First-principles data

Formula	Space group	Theory	Temperature coefficient of resistivity at 300 K [% per K]	Specific electrical resistance at 77 K [μΩ-cm]	300 K resistivity of a 8 nm line along the most conductive of the three axes [μΩ-cm]	Electronic mean free path λ at T = 300 K weighted by contribution to the current [nm]	Drude relaxation time at 300 K [fs]	Wiedemann–Franz estimate of κ_e at T = 300 K [W m⁻¹ K⁻¹]
Ag3Sb	Pmm2	PBEsol with spin–orbit coupling	0.34	4.2	25	7.1	6.6	40
Ba3Ir4Sn4	I-43m	PBEsol with spin–orbit coupling	0.35	18	130	3.8	10	8.0
Pd5SnSi	P4/mmm	DFT (r2SCAN)	0.35	2.4	47	24	31	58
hexagonal WC	P-6m2	PBEsol with spin–orbit coupling	0.53	0.85	37	24	41	56
ErPtSn	P-62m	DFT (r2SCAN)	0.34	6.3	28	11	17	24
LaIr2GeSi	I4mm	DFT (r2SCAN)	0.37	2.8	18	12	17	43
Y4PtGa12	Im-3m	PBEsol with spin–orbit coupling	0.36	4.9	64	12	16	26